Computed values

With GGA-PBEsol, we obtain for Ti2ZnGa in P4/mmm, no. 123 a volume of the conventional unit cell of 59.77 Å³ and a number of formula units Z of 1.
With MACE-MPA-0 (machine-learned potential), we obtain for ScPt2Zn2 in P4/mmm a volume of the conventional unit cell of 85.47 Å³ and a number of formula units Z of 1.
Calculations on MgCdHgTe3 in C222, no. 21 with PBE+D3 yield a volume of the conventional unit cell (24 atoms) of 815.1 Å³.
With GGA-PBEsol, we obtain for YbPd2 in Fd-3m, no. 227 (remark: doubtful: two programs disagree under PBEsol) a volume of the conventional unit cell of 435.2 Å³ and a number of atoms in the cell of 24.
With MACE-MPA-0 (machine-learned potential), we obtain for CsTmS2 in P63/mmc a volume of the conventional unit cell of 228.3 Å³ and a number of atoms in the cell of 8.
With r2SCAN meta-GGA, we obtain for Mg2Ni3Ge in R-3m, no. 166 a volume of the conventional unit cell (hexagonal axes) of 241.9 Å³, a number of atoms in the cell of 18 and a volume per atom of 13.44 Å³.
Calculations on vanadium aluminum carbide MAX phase with GGA-PBE yield a volume of the conventional unit cell of 96.00 Å³ and a number of formula units Z of 2.
Calculations on CsB3S5 in P1, no. 1 with GGA-PBEsol yield a volume of the conventional unit cell (Z = 1) of 207.1 Å³.